Simulation summary

IrSrTeO₆ [P-31c] by r2SCAN meta-GGA -> phonon contribution to the Helmholtz free energy (T = 50 K) 68 meV atom⁻¹, phonon contribution to the Helmholtz free energy (T = 100 K) 66 meV atom⁻¹, phonon contribution to the Helmholtz free energy (T = 200 K) 56 meV atom⁻¹, phonon contribution to the Helmholtz free energy (T = 298 K) 39 meV atom⁻¹, phonon contribution to the Helmholtz free energy (T = 600 K) -49 meV atom⁻¹, phonon contribution to the Helmholtz free energy (T = 1000 K) -220 meV atom⁻¹
ordered In₀.₂₅Ga₀.₇₅Se [P6₃mc], absolute temperature 300 K by r2SCAN+rVV10 -> phonon frequency below which 50% of the heat is carried 53 cm⁻¹, phonon frequency below which 90% of the heat is carried 94 cm⁻¹
Mo₃V [Fm-3m] by r2SCAN meta-GGA -> C11 464 GPa, C12 155 GPa, C44 86.2 GPa
SnBa₂S₄ [P2₁/c], (1 1 0) slab, Ba-terminated, with S beneath, from the bulk band edges by r2SCAN+rVV10 -> surface electron affinity (EA) 2.09 eV
CoSrO₆I [P312] by SevenNet-l3i5 (machine-learned potential) -> lowest zone-center optical phonon frequency (negative if imaginary) 101.2 cm⁻¹
C6H7BrO3 [P212121], H vacancy by HSE06 hybrid DFT (remark: further charges may be stable) -> transition level ε(0/+) measured from the VBM 0.28 eV, donor ionization energy (0/+) 5.09 eV, acceptor ionization energy (-/0) 3.44 eV, transition level ε(-/0) measured down from the CBM 1.92 eV
TaMnLa₂N₅ [Cmc2₁] by r2SCAN meta-GGA -> net spin moment 0.03 Bohr magnetons per atom
LiCs₂SbBr₆ [Fm-3m] by r2SCAN+rVV10 -> self-trapped hole level depth 1.26 eV, EST (hole) 0.522 eV
rock-salt TmP, mobile electrons by HSE06 hybrid DFT -> maximum power factor divided by relaxation time at 300 K 2.9 ×10¹⁰ W/(m K² s), maximum power factor divided by relaxation time at 600 K 10 ×10¹⁰ W/(m K² s), maximum power factor divided by relaxation time at 900 K 21 ×10¹⁰ W/(m K² s)
InLiSi₂O₆ [C2/c], gap: HSE06, wavelength: 589, thickness: 500 by r2SCAN with independent particles and HSE06's gap, at 589 nm -> refractive index n at 589 nm (below the direct band gap) 1.68, double refraction at 589 nm (if that is longer than the direct-gap wavelength) 0.022
Li₂GeI₄ [I4/mmm] by BEEF-vdW -> hole eff. mass (directional harmonic avg.) 0.944 m₀
Bi2MgO6 [P42/mnm] by r2SCAN + spin-orbit coupling (remark: The undoped crystal's own electrons and holes change the coefficient by 10 μV/K or more up to 10¹⁹ per cm³ at 300 K, up to 10²⁰ at 600 K and up to 10²⁰ at 900 K, and the second set's often at heavier doping and lower temperature too. Those values, of which some even have their sign reversed, hang on the gap, and on giving electrons and holes the same relaxation time. r2SCAN usually makes a gap too narrow. HSE06 gives these bands a gap of 1.09 eV) -> 300 K conductivity-to-relaxation-time ratio (undoped) 0.099 ×10¹⁸ per Ω m s, 600 K conductivity-to-relaxation-time ratio (undoped) 0.95 ×10¹⁸ per Ω m s, 900 K conductivity-to-relaxation-time ratio (undoped) 2.5 ×10¹⁸ per Ω m s
Mo₆AgSe₈ Chevrel phase by r2SCAN meta-GGA -> Ag-4d N(EF) per eV per Ag atom 0.078, Mo-4d N(EF) per eV per Mo atom 1.04, Se-4p N(EF) per eV per Se atom 0.42
PtRb₂I₆ [Fm-3m] by r2SCAN + spin-orbit coupling -> energy separation of the spin-split valence bands 0.00 meV, linear-in-k valence-band spin-splitting parameter 0.00 eV Å, magnitude of the conduction-band spin splitting 0.00 meV, spin-splitting coefficient αCB 0.00 eV Å
ordered Ca₀.₅Sr₀.₅O₂ [C2/m], P = 12 GPa by r2SCAN meta-GGA -> electron band mass 0.62 m₀
InLuF₆ [R-3], (10-14) slab by r2SCAN meta-GGA -> γ_surf 0.89 J/m²